Computed values

r2SCAN gives the (010) surface of Ga2V3O8 [Cmce] (ending in O over V) an azimuthally averaged tensile surface stress of -2.5 N/m.

r2SCAN gives the (100) surface plane of clinosafflorite (CoAs$_2$) (top layer As, then Co) an azimuthally averaged tensile surface stress of 0.7 N/m.

r2SCAN gives the Y$_3$Zn$_9$Al$_2$(100) surface [Immm, No. 71] (top layer Y$_3$Zn$_9$Al$_2$, then Y$_3$Zn$_9$Al$_2$) an azimuthally averaged tensile surface stress of 1.7 N/m.

r2SCAN gives the Cs$_3$Sb$_2$(NO$_3$)$_3$F$_6$(100) surface [C2/c, No. 15] (top layer O, then O and CsNF) an azimuthally averaged tensile surface stress of 0.0 N/m.

r2SCAN gives the B2 ZrPd(100) surface (top layer half a plane of Pd, then Zr) an azimuthally averaged tensile surface stress of 1.3 N/m.

r2SCAN predicts that the (110) surface of Heusler Co2TiAl [Fm-3m] (ending in Co2TiAl over Co2TiAl) has an azimuthally averaged tensile surface stress of 1.9 N/m.

r2SCAN predicts that the Mn$_3$Si(010) surface [Pmmn, No. 59] (top layer half a plane of MnSi, then 2 Mn) has an azimuthally averaged tensile surface stress of 1.5 N/m.

r2SCAN gives the (103) surface of BaRh2Ge2 [I4/mmm] (ending in Rh over Ge) an azimuthally averaged tensile surface stress of 0.0 N/m.

r2SCAN predicts that the CaAu(110) surface [Cmcm, No. 63] (top layer Au, then Ca) has an azimuthally averaged tensile surface stress of 0.5 N/m.

r2SCAN gives the (100) surface of YMg5Rh6 [Cmmm] (ending in YMg5Rh6 over YMg5Rh6) an azimuthally averaged tensile surface stress of 1.7 N/m.

r2SCAN+rVV10 gives the (110) surface of CaLaSb4 [Cmmm] (ending in half a plane of LaSb2 over CaSb2) an azimuthally averaged tensile surface stress of 0.2 N/m.

r2SCAN predicts that the C15 ZrIr$_2$(311) surface (top layer half a plane of Ir, then Zr) has an azimuthally averaged tensile surface stress of 2.8 N/m.